Task: estimate the GFN1-xTB (tight binding) result for fluorite-type NiSi₂.
Answer: volume of the conventional unit cell 179.7 Å³ and number of atoms in the cell 12

Q: What does DFT (PBEsol) give for MnPt5P in P4/mmm?
A: The cell volume is 103.7 Å³ and the number of formula units Z is 1.

Q: What does r2SCAN meta-GGA give for orthorhombic Al₄CO₄ in Cmc2₁, No. 36?
A: The unit-cell volume is 445.6 Å³, the number of formula units Z is 4 and the volume per atom is 12.38 Å³.

Q: What does r2SCAN+rVV10 give for tetragonal CdCl₂ in P-4m2, No. 115?
A: The unit cell volume is 82.43 Å³ and the number of formula units Z is 1.

Q: What does BEEF-vdW give for γ-Ni₃₁Si₁₂?
A: The unit cell volume is 479.4 Å³ and the number of formula units Z is 1.

Task: estimate the PET-OMAD-S (machine-learned potential) result for hexagonal Al₃Ag in P6₃/mmc, No. 194.
Answer: unit-cell volume 141.8 Å³ and number of formula units Z 2

Task: estimate the r2SCAN+D3(BJ)-ATM result for monoclinic AgYO₂ in C2/m, No. 12.
Answer: unit cell volume (8 atoms) 131.0 Å³

Task: estimate the r2SCAN+rVV10 result for tetragonal Pd₂LaGeSb in P4/nmm, No. 129.
Answer: unit cell volume 208.3 Å³ and number of atoms in the cell 10

Q: What does PET-OMat-S+D3(BJ) (machine-learned potential) give for monoclinic BiSr₂SbO₄BrCl in Pm, No. 6?
A: The unit cell volume (Z = 1) is 219.9 Å³ and the volume per atom is 21.99 Å³.

Q: What does HSEsol give for orthorhombic Sc₃AsS₂ in Immm, No. 71?
A: The cell volume V (12 atoms) is 215.4 Å³.

Task: estimate the rigid-ion Morse (force field) result for Mg4SnGeO8 in F-43m.
Answer: volume of the conventional unit cell 618.0 Å³ and number of formula units Z 4

Task: estimate the PET-OMat-S (machine-learned potential) result for In7Sb2 in P-31m.
Answer: cell volume V (Z = 1) 251.5 Å³ and volume per atom 27.95 Å³